First-principles data

Within r²SCAN+U fit to orders, chromium antimonate (CrSbO4) (space group I4_1md) (transition: Néel) is found to have a θCW (fit to energies of magnetic configurations) of -43 K.